{"formula": "Al2GaIn6N10Sc", "sg": "C2, #5", "xc": "PET-OMAD-S (machine-learned potential)", "conventional cell volume [Å³]": 553.1, "number of formula units Z": 2}